Simulation summary

r2SCANh gives phenacite-type Li2MoO4 a characteristic Debye temperature Θ of 347 K.
PBE0 gives Cu3Mg(OH)6Cl2 (P-3m1) a characteristic Debye temperature Θ of 426 K.